Calculated properties

Within r²SCAN+D3(BJ), AgIn5 (space group Cmmm) is found to have a cell volume V (12 atoms) of 284.4 Å³. Ag (space group Fm-3m) was studied in RPBE, where its volume of the unit cell (4 atoms) equals 76.03 Å³ and its volume per atom equals 19.01 Å³. Within PET-OMat-S (machine-learned potential), FeNi3 (space group Cmmm) is found to have a unit-cell volume (8 atoms) of 88.01 Å³. Within r²SCAN+rVV10, AgIn2Te3I (space group Cm, #8) is found to have a volume of the conventional unit cell (Z = 2) of 505.8 Å³ and a volume per atom of 36.13 Å³. ZrOSe (space group P-4m2, #115) was studied in PET-MAD-S 1.6 (machine-learned potential), where its conventional cell volume (6 atoms) equals 133.6 Å³. Within PBE+D3(BJ), WTiO4 (space group P-6m2, #187) is found to have a cell volume of 68.43 Å³ and a number of atoms in the cell of 6. ZrSi3O8 (space group P3m1, #156) was studied in MACE-MPA-0 (machine-learned potential), where its unit cell volume equals 243.1 Å³, its number of formula units Z equals 1 and its volume per atom equals 20.26 Å³. KLi3F4 (space group Pm-3m) was studied in DFT (LDA), where its unit cell volume (8 atoms) equals 92.93 Å³ and its volume per atom equals 11.62 Å³. Within MACE-MPA-0 (machine-learned potential), Sc2Zr3N4 (space group P-3m1, #164) is found to have a cell volume (Z = 1) of 118.3 Å³. Tl2Si2O5 (space group Fm-3m, #225) was studied in hybrid DFT (HSE06), where its unit cell volume (Z = 16) equals 3067 Å³. NaH2PO4·H2O (space group Pna21, #33) was studied in DFT (r2SCAN), where its unit cell volume (Z = 4) equals 434.7 Å³. Within DFT (r2SCAN), BaCaSe2 (space group P63/mmc) is found to have a unit cell volume of 247.1 Å³ and a number of formula units Z of 2. Within DFT (PBEsol), Rb2SrF2I2 (space group I4/mmm) is found to have a cell volume of 435.5 Å³ and a number of atoms in the cell of 14. SrLaCoFeO6 (space group P21/m) was studied in r²SCAN+U, where its unit-cell volume (Z = 2) equals 228.4 Å³ and its volume per atom equals 11.42 Å³. Within DFT (r2SCAN), Sn3PtS7Te (space group R3m) is found to have a unit-cell volume (hexagonal axes) of 878.9 Å³ and a number of formula units Z of 3. AgCuHgSnTe4 (space group I-4, #82) was studied in hybrid DFT (HSE06), where its cell volume (Z = 2) equals 514.2 Å³. Within PET-MAD-S 1.6 (machine-learned potential), LaScCuSi2 (space group I-4m2, #119) is found to have a volume of the unit cell of 199.2 Å³, a number of formula units Z of 2 and a volume per atom of 19.92 Å³. Within DFT (PBEsol), LuScCu2O2Te2 (space group P4mm) is found to have a unit cell volume (8 atoms) of 135.4 Å³ and a volume per atom of 16.93 Å³. Within SevenNet-0+D3(BJ) (machine-learned potential), InGaS2 (space group P63mc, #186) is found to have a unit cell volume of 191.7 Å³, a number of formula units Z of 2 and a volume per atom of 23.96 Å³. Within r²SCAN0, A15 V3Ir is found to have a unit-cell volume of 105.0 Å³ and a number of atoms in the cell of 8. Pb3SnHgSe5 (space group R3m, #160) was studied in PET-OMat-S (machine-learned potential), where its unit cell volume (hexagonal axes, 30 atoms) equals 853.4 Å³. Y2Cu3Zn12Si2 (space group R-3m, #166) was studied in DFT (r2SCAN), where its cell volume V (hexagonal axes) equals 849.9 Å³ and its number of atoms in the cell equals 57. Within PBE+U, TlZnCoF6 (space group P-31c) is found to have a conventional cell volume (Z = 2) of 246.2 Å³. Sr2CoZr2O7 (space group Cmcm, #63) was studied in r²SCAN+U, where its volume of the conventional unit cell equals 734.9 Å³ and its number of atoms in the cell equals 48.